Calculated properties

We ran r²SCAN+U on triclinic CoZnGe2O6 in P-1, no. 2 and found that its average Bader charge of Zn is 1.41 e, its average Bader charge of Co is 1.45 e, its average Bader charge of Ge is 2.45 e and its average Bader charge of O is -1.29 e.

We ran r²SCAN on monoclinic Rb2KCmF6 in P21/c, no. 14 and found that its average Bader charge of Rb is 0.91 e, its average Bader charge of K is 0.89 e, its average Bader charge of Cm is 2.27 e and its average Bader charge of F is -0.83 e.

We ran r²SCAN on Mg6AuIn3 in P21/m and found that its average Bader charge of Mg is 1.39 e, its average Bader charge of Au is -3.58 e and its average Bader charge of In is -1.58 e.

When rhombohedral Au2PdCa4 in R-3m, no. 166 is calculated with r²SCAN, the average Bader charge of Ca is 1.33 e, the average Bader charge of Pd is -1.42 e and the average Bader charge of Au is -1.95 e.

We ran r²SCAN on CuAg14In in Amm2 and found that its average Bader charge of Cu is 0.05 e, its average Bader charge of Ag is -0.04 e and its average Bader charge of In is 0.44 e.

When orthorhombic GaLi3Rb2S4 in Ibam, no. 72 is calculated with r²SCAN, the average Bader charge of Rb is 0.83 e, the average Bader charge of Li is 0.88 e, the average Bader charge of Ga is 1.25 e and the average Bader charge of S is -1.38 e.

We ran r²SCAN on KHoSiS4 in P21 and found that its average Bader charge of K is 0.86 e, its average Bader charge of Ho is 2.00 e, its average Bader charge of Si is 2.72 e and its average Bader charge of S is -1.39 e.

When monoclinic VMgAs2O7 in P21/c, no. 14 is calculated with r²SCAN+U, the average Bader charge of Mg is 1.78 e, the average Bader charge of V is 2.16 e, the average Bader charge of As is 2.36 e and the average Bader charge of O is -1.24 e.

We ran r²SCAN on rhombohedral Ga4Rh2RuLa in R-3m, no. 166 and found that its average Bader charge of La is 1.49 e, its average Bader charge of Ru is -0.57 e, its average Bader charge of Rh is -0.92 e and its average Bader charge of Ga is 0.23 e.

We ran r²SCAN on orthorhombic Fe4Zr3Ge4 in Immm, no. 71 and found that its average Bader charge of Zr is 1.52 e, its average Bader charge of Fe is -0.09 e and its average Bader charge of Ge is -1.06 e.

When orthorhombic Pd2Sc5 in Ibam, no. 72 is calculated with r²SCAN, the average Bader charge of Sc is 1.30 e and the average Bader charge of Pd is -3.26 e.

We ran r²SCAN on tetragonal Ga5Co4Mn in P4/mmm, no. 123 and found that its average Bader charge of Mn is 0.28 e, its average Bader charge of Co is -0.33 e and its average Bader charge of Ga is 0.21 e.

We ran r²SCAN on orthorhombic Mn2ScSiC in Cmcm, no. 63 and found that its average Bader charge of Sc is 1.72 e, its average Bader charge of Mn is 0.26 e, its average Bader charge of Si is -0.71 e and its average Bader charge of C is -1.54 e.

When tetragonal CaFr2I2Cl2 in I4/mmm, no. 139 is calculated with r²SCAN+rVV10, the average Bader charge of Fr is 0.84 e, the average Bader charge of Ca is 1.57 e, the average Bader charge of I is -0.79 e and the average Bader charge of Cl is -0.84 e.

We ran r²SCAN on monoclinic Co4La8Ca in C2/m, no. 12 and found that its average Bader charge of Ca is 0.04 e, its average Bader charge of La is 0.79 e and its average Bader charge of Co is -1.59 e.

We ran r²SCAN on tetragonal Zn5Mo4 in I4/mmm, no. 139 and found that its average Bader charge of Mo is 0.17 e and its average Bader charge of Zn is -0.14 e.

When rhombohedral Fe2C3O9 in R3, no. 146 is calculated with r²SCAN+U, the average Bader charge of Fe is 2.00 e, the average Bader charge of C is 2.40 e and the average Bader charge of O is -1.24 e.

When orthorhombic C6H4N2O5 in P212121, no. 19 is calculated with r²SCAN+rVV10, the average Bader charge of C is 0.52 e, the average Bader charge of H is 0.29 e, the average Bader charge of O is -0.80 e and the average Bader charge of N is -0.15 e.

We ran r²SCAN on orthorhombic In4ZnCa in Cmcm, no. 63 and found that its average Bader charge of Ca is 1.37 e, its average Bader charge of Zn is -0.32 e and its average Bader charge of In is -0.26 e.

When tetragonal RuVNb2 in P4/mmm, no. 123 is calculated with r²SCAN, the average Bader charge of Nb is 0.50 e, the average Bader charge of V is 0.25 e and the average Bader charge of Ru is -1.24 e.

When orthorhombic FeW5Ta6 in Immm, no. 71 is calculated with r²SCAN, the average Bader charge of Ta is 0.72 e, the average Bader charge of W is -0.75 e and the average Bader charge of Fe is -0.59 e.

When orthorhombic AlCa2Ge in Amm2, no. 38 is calculated with r²SCAN, the average Bader charge of Ca is 1.35 e, the average Bader charge of Al is -0.36 e and the average Bader charge of Ge is -2.34 e.

We ran r²SCAN+rVV10 on monoclinic C11H8Br2 in P21, no. 4 and found that its average Bader charge of Br is -0.15 e.

When tetragonal In3Y2Ca in P4/mmm, no. 123 is calculated with r²SCAN, the average Bader charge of Ca is 1.30 e, the average Bader charge of Y is 1.43 e and the average Bader charge of In is -1.38 e.

When monoclinic Na2KRbBr4 in P2/m, no. 10 is calculated with r²SCAN+rVV10, the average Bader charge of Rb is 0.82 e, the average Bader charge of K is 0.83 e, the average Bader charge of Na is 0.88 e and the average Bader charge of Br is -0.85 e.

We ran r²SCAN on tetragonal Ga5AuMg in P4/mmm, no. 123 and found that its average Bader charge of Mg is 1.58 e, its average Bader charge of Au is -1.07 e and its average Bader charge of Ga is -0.10 e.

We ran r²SCAN on tetragonal Cu9PdRh2 in P4/mmm, no. 123 and found that its average Bader charge of Rh is -0.38 e, its average Bader charge of Pd is -0.40 e and its average Bader charge of Cu is 0.13 e.

When triclinic C24H22CuN4O4 in P-1, no. 2 is calculated with r²SCAN+rVV10, the average Bader charge of N is -0.87 e, the average Bader charge of H is 0.06 e, the average Bader charge of Cu is 1.24 e, the average Bader charge of C is 0.24 e and the average Bader charge of O is -1.20 e.

When CrMnPtGa in F-43m is calculated with r²SCAN, the average Bader charge of Cr is 0.63 e, the average Bader charge of Mn is 0.66 e, the average Bader charge of Pt is -1.53 e and the average Bader charge of Ga is 0.24 e.

We ran r²SCAN+U on Ba3Mn2RuO9 in R3m and found that its average Bader charge of Ba is 1.63 e, its average Bader charge of Mn is 1.93 e, its average Bader charge of Ru is 1.80 e and its average Bader charge of O is -1.17 e.

We ran r²SCAN+rVV10 on monoclinic C2H8BiGeNS4 in P21, no. 4 and found that its average Bader charge of N is -1.12 e, its average Bader charge of H is 0.17 e, its average Bader charge of Bi is 1.41 e, its average Bader charge of Ge is 1.42 e, its average Bader charge of C is 0.26 e and its average Bader charge of S is -0.89 e.

When monoclinic C7H8Cl3N in P21/c, no. 14 is calculated with r²SCAN+rVV10, the average Bader charge of C is 0.18 e, the average Bader charge of H is 0.18 e, the average Bader charge of N is -1.36 e and the average Bader charge of Cl is -0.43 e.